DFT results

[HSE06] ZnNi2Ta (P4/mmm): unit-cell volume = 51.69 Å³, number of atoms in the cell = 4
[r²SCAN] epsilon-InNi: unit-cell volume = 102.1 Å³, number of formula units Z = 3
[GGA-PBE] ZnAu (P63/mmc): unit-cell volume = 76.63 Å³, number of atoms in the cell = 4
[GGA-PBEsol] AlAu2Mg (P63/mmc): unit-cell volume (8 atoms) = 142.3 Å³
[r²SCAN] Au2IrSc3 (P4/mmm): unit-cell volume (Z = 1) = 110.5 Å³
[GFN1-xTB (tight binding)] Ru11Nb (R32): unit-cell volume (hexagonal axes) = 513.4 Å³, number of formula units Z = 3
[HSE06] BiCa2Cl (R-3m): unit-cell volume (hexagonal axes, Z = 3) = 378.5 Å³, volume per atom = 31.54 Å³
[GFN1-xTB (tight binding)] Co3NiSi4 (R3): unit-cell volume (hexagonal axes, Z = 3) = 280.5 Å³